Simulation summary

With r²SCAN, we obtain for Y2Pt10In3Ga (space group No. 38) a unit-cell volume of 548.1 Å³, a number of atoms in the cell of 32 and a volume per atom of 17.13 Å³.

Calculations on AcNiGe3 (space group No. 107) with PBEsol yield a unit cell volume of 191.9 Å³, a number of formula units Z of 2 and a volume per atom of 19.19 Å³.

With r²SCAN+rVV10, we obtain for HfBi2 (space group No. 69) a volume of the conventional unit cell (Z = 4) of 337.8 Å³.

With r²SCAN, we obtain for cubic NaO4Cl (space group F-43m) a unit cell volume (24 atoms) of 381.6 Å³ and a volume per atom of 15.90 Å³.

Calculations on Fe2WO6 (space group Fdd2) with r²SCAN+U yield a cell volume (72 atoms) of 830.9 Å³.

With PBE, we obtain for Mn3NiAs8 (space group No. 10) a volume of the unit cell (Z = 1) of 190.8 Å³.

With PET-MAD-S 1.6 (machine-learned potential), we obtain for BaIr2Tl5 (space group No. 71) a unit cell volume (16 atoms) of 416.7 Å³.

With OFR2, we obtain for NbW3 (space group P4/mmm) a volume of the unit cell of 64.56 Å³, a number of formula units Z of 1 and a volume per atom of 16.14 Å³.